When TiMoPtNi (Pmmm) is calculated with PBEsol, the DOS near E_F (about ±0.2 eV) is 0.792 states/eV per atom, the mean Fermi velocity ⟨v_F⟩ is 3.891 10⁵ m/s, the Hill-averaged shear modulus G_H is 104.8 GPa, the VRH Young's modulus is 273.9 GPa, the ħω_p (directional average) is 5.448 eV and the direction-averaged ρλ is 8.350 10⁻¹⁶ Ω m².
We ran r²SCAN+rVV10 on C13H10N2O4 (P-1) and found that its E_form is -0.06 eV per atom.
When ScInTe2 (R-3m) is calculated with Boltzmann equation in the hybrid HSE06 (remark: without scattering by electrons), the anisotropy factor κ_lat(max)/κ_lat(min) at T = 300 K from the BTE with the HSE06 hybrid functional is 1.59, the phonon thermal conductivity κ_ph in the direction where it is lowest, from the Boltzmann equation with HSE06 at 300 K is 0.74 W/m-K and the average κ_L at 300 K (HSE06, BTE) is 1.03 W/m-K.
When Ga6N3PAs2 (P31m) is calculated with r²SCAN+D3(BJ)+SOC, the E_form is -0.22 eV per atom.
When Li3Sc2NpSe6 (C2/m) is calculated with r2SCAN, the m*_h,b is 2.1 m0, the valence-band hole effective mass at an angle of 9° to the reciprocal axis a* is 3.3 m0 and the m* of holes at 9° from the c-axis is 8.7 m0.
We ran LAK on Sc3RuGa3Ge2 (P-62m) and found that its calculated band gap is 0.00 eV.
We ran r²SCAN+U on Ni3IrO5 (Pca21) and found that its magnetic moment is 0.00 Bohr magnetons per atom.
We ran PBEsol on CoSb2 (I4/mcm) and found that its lowest zone-center optical phonon frequency (negative if imaginary) is 73.96 cm^-1.
We ran r²SCAN+rVV10 on Lu2CAt2 (P-3m1) (T = 600 K) and found that its phononic part of the thermal conductivity is 1.6 W/m-K, its κ_lat without phonon-isotope scattering is 1.6 W/m-K, its κ_L at 100 nm grain size is 1.3 W/m-K, its lattice contribution to the thermal diffusivity is 1.1 mm²/s, its C_V per unit volume is 1.53 MJ/(m³ K) and its mode-heat-capacity-weighted average anharmonic linewidth as a percentage of frequency is 6.1.
When Sc6Pd16Sn7 (Fm-3m) is calculated with r2SCAN, the magnetic moment is 0.00 Bohr magnetons per atom.
We ran r²SCAN+D3(BJ) on C18Cl12 (C2/c) and found that its average distance from the Cl site to its first coordination shell is 1.714 Å.
When USbS4 (C2/m) is calculated with r²SCAN+rVV10, the mean net atomic charge of U from Bader analysis is 2.15 e, the mean net atomic charge of Sb from Bader analysis is 1.33 e and the mean net atomic charge of S from Bader analysis is -0.87 e.